Simulation summary

Crystal; Symmetry; Case; Functional; Electron work function [eV]
YAu₂; No. 139; (110) surface plane, YAu₂ termination above YAu₂; r2SCAN; 3.76
BaMg₆Ag₄; No. 187; (0001) surface plane, BaMg₃Ag termination above Mg₃Ag₃; r2SCAN; 3.06